DFT results

## amorphous Al–Ta–La–O (29.4 at.% Al, 5.7 at.% Ta, 2.6 at.% La and 62.3 at.% O)
r2SCAN+rVV10 results
remark: a learned potential made the glass
ρ: 4.572 g/cm³
modulus of elasticity in tension: 138.862 GPa
average cation coordination number: 5.018
average bond distance: 1.920 Å
formation energy relative to the pure elements: -3.237 eV per atom